When the (0001) surface of Ti8C5 (R-3m) (ending in half a plane of C over 4 Ti) is calculated with r²SCAN, the outer atoms move out from slab middle (C) is -0.23 Å.
When a (100) slab of Li5La5Si4N12 (P-4b2) (outermost layer Si, subsurface LiN) is calculated with r²SCAN, the outer atoms move out from slab middle (Si) is -0.48 Å.
When a (01-12) slab of 9R-barium manganese trioxide (outermost layer half a layer of O, subsurface Ba) is calculated with r²SCAN+U, the outer atoms move out from slab middle (O) is -0.28 Å.
When a (311) slab of yttrium copper oxide (Y2CuO4) (Cmce) (outermost layer half a layer of O, subsurface 2 O and O) is calculated with r²SCAN, the outer atoms move out from slab middle (O) is -0.45 Å.
We ran r²SCAN on a (01-12) slab of scandium hafnium nitride (Sc2HfN2) (R-3m) (outermost layer Sc, subsurface N) and found that its outer atoms move out from slab middle (Sc) is -0.11 Å.
When a (11-1) slab of C14H26Cu2N4O10 (P-1) (outermost layer H (out of HO), subsurface O (out of HO) and H2O) is calculated with r²SCAN+rVV10, the outer atoms move out from slab middle (H) is 0.02 Å.
We ran r²SCAN on a (110) slab of La-Mg compound LaMg3 (Fm-3m) (outermost layer LaMg3, subsurface LaMg3) and found that its outer atoms move out from slab middle (La) is -0.04 Å.
When a (112) slab of tetragonal scheelite bismuth vanadium tetraoxide (I41/a) (outermost layer O, subsurface O) is calculated with r²SCAN, the outer atoms move out from slab middle (O) is -0.17 Å.
We ran r²SCAN on a (001) slab of silver iron fluoride (Ag2FeF6) (C2/m) (outermost layer half a layer of Ag, subsurface 3 F) and found that its outer atoms move out from slab middle (Ag) is -1.15 Å.
We ran r²SCAN on the (110) surface of DyFe4Al8 (I4/mmm) (ending in half a plane of Fe over 2 Al) and found that its outer atoms move out from slab middle (Fe) is -0.15 Å.
When a (100) slab of tantalum chromium carbide (Ta3Cr3C) (Fd-3m) (outermost layer half a layer of Cr2C2, subsurface 2 Cr) is calculated with r²SCAN, the outer atoms move out from slab middle (Cr) is -0.35 Å and the outer atoms move out from slab middle (C) is -0.16 Å.
We ran r²SCAN+rVV10 on a (10-11) slab of YAgTeS (R-3m) (outermost layer Te, subsurface Ag) and found that its outer atoms move out from slab middle (Te) is 0.39 Å.